Computed values

DFT-r2SCAN predicts that AuCr4V5 (P4/mmm) has a bare conduction-electron plasma energy E_p of 3.75 eV, a smallest principal Drude plasma energy ħω_p of 3.11 eV, a lowest plasmon energy ħω_pl of 10.86 eV, a solar absorptance of an opaque sample of 42 %, a visible light transmittance of a 10 nm film of 15 % and a spectral width of the hyperbolic regime of 0.00 eV.

HISS gives the point defect V_Mg^{0} in a sheet of Sn3MgO4 (32-atom cell) (remark: doubtful) a calculated widest DOS gap near the Fermi level E_F of 1.777 eV.

r2SCAN+SOC gives n-type carriers in Mo3Bi10O24 (C2) a max. power factor/τ (T = 300 K) of 4.2 ×10¹⁰ W/(m K² s), a max. power factor/τ (T = 600 K) of 6.0 ×10¹⁰ W/(m K² s) and a max. power factor/τ (T = 900 K) of 6.2 ×10¹⁰ W/(m K² s).

DFT-r2SCAN predicts that Ga6Ni10B (P-31m) has a ΔE_f of -0.31 eV per atom.

DFT (LDA) predicts that AuLiTe (F-43m) (remark: without LO-TO splitting) has a highest-frequency Γ mode without LO–TO splitting of 241 cm^-1.

DFT-r2SCAN predicts that Y4Pt3Ga (Pmm2) has an elastic constant C44 of 41.4 GPa, an elastic constant C55 of 21.7 GPa and an elastic constant C66 of 50.4 GPa.

DFT-r2SCAN gives ZnAu6Sb (C2/m) a V_zz at the Zn nucleus of -7.04 ×10²¹ V/m², a η_Q(Zn) of 0.21, an absolute value of eQV_zz/h at the zinc nucleus of 20.8 MHz, a position of the highest-frequency peak in the zinc NQR spectrum of 6.18 MHz, a V_zz at the Sb nucleus of -6.41 ×10²¹ V/m² and a η_Q(Sb) of 0.35.

DFT-r2SCAN gives PdRhNb14 (Cmmm) a bulk resistivity times mean free path along the axis where the product is largest of 13.2 ×10⁻¹⁶ Ω m².